Computed values

Compound; Space group; Theory; K0 [GPa]
Be2ZnS2Se; Cmc21; MACE-MPA-0 (machine-learned potential); 80
LaYPd4Al2; P-6m2; PET-OMat-S (machine-learned potential); 92
CrGe; P2_13; DFT (r2SCAN); 75
MgZn2MoN4; I-42m; DFT (r2SCAN); 150